Within DFT-LDA, CdSnSSe (P4/mmm) is found to have a unit cell volume (Z = 1) of 89.94 Å³.
orthorhombic K₂SnAs₂ (Ibam) was studied in r2SCAN+rVV10, where its volume of the conventional unit cell (20 atoms) equals 662.8 Å³.
Within DFT (PBEsol), monoclinic Sr₂Ni₂SnGe₃ (Cm) is found to have a cell volume V of 651.5 Å³ and a number of atoms in the cell of 32.
Within DFT (r2SCAN), tetragonal TiNbZr₄Zn₆ (I4/mmm) is found to have a unit cell volume (Z = 2) of 418.3 Å³.
Within PBE+U, rhombohedral Na₆Cr₆NiO₁₄ (R3̄) is found to have a volume of the conventional unit cell (hexagonal axes) of 891.0 Å³, a number of formula units Z of 3 and a volume per atom of 11.00 Å³.
hexagonal CaAg₂ (P6/mmm) was studied in mBEEF, where its unit cell volume (3 atoms) equals 72.86 Å³.
Within DFT (PBEsol), monoclinic iridium monophosphide (IrP) (P2₁/c) is found to have a unit cell volume (8 atoms) of 114.2 Å³.
Within DFT (r2SCAN), rhombohedral BaSrScBiO₆ (R3) is found to have a unit cell volume (hexagonal axes, 30 atoms) of 429.7 Å³.
Within LAK, Pd2Al (Pnma) is found to have a volume of the unit cell of 181.8 Å³ and a number of formula units Z of 4.
Cs2CdGeS4 (I-4) was studied in hybrid DFT (HSE06), where its cell volume V (16 atoms) equals 498.1 Å³.
tetragonal Sc₅Bi₄S (I4/mmm) was studied in HSEsol, where its unit cell volume equals 488.5 Å³ and its number of formula units Z equals 2.
monoclinic Au₄Ga₄TeSe₇ (Pm) was studied in SevenNet-l3i5 (machine-learned potential), where its conventional cell volume equals 459.7 Å³, its number of atoms in the cell equals 16 and its volume per atom equals 28.73 Å³.
tetragonal Ru₃CuSi₂ (P4/mmm) was studied in DFT (r2SCAN), where its volume of the conventional unit cell equals 74.94 Å³ and its number of formula units Z equals 1.
orthorhombic Sc₈SnPb₃N₂ (Amm2) was studied in DFT (PBEsol), where its unit cell volume equals 566.7 Å³ and its number of formula units Z equals 2.
Within BEEF-vdW, monoclinic Li₂InBiTe₄ (P2/m) is found to have a volume of the unit cell (Z = 1) of 235.0 Å³ and a volume per atom of 29.38 Å³.
tetragonal Ca₂Au₅Ge₂ (P4/mmm) was studied in DFT (r2SCAN), where its unit cell volume (9 atoms) equals 182.6 Å³.